Computed values

Pd2RhTe4 (space group C2/m)
functional: r²SCAN
elastic constant C11: 132 GPa
elastic constant C12: 71.7 GPa
elastic constant C13: 57.8 GPa
elastic constant C22: 142 GPa
elastic constant C23: 76.3 GPa
elastic constant C33: 136 GPa

Ni4IrCu (space group #12)
functional: r²SCAN
elastic constant C11: 389 GPa
elastic constant C12: 163 GPa
elastic constant C13: 136 GPa
elastic constant C22: 388 GPa
elastic constant C23: 129 GPa
elastic constant C33: 411 GPa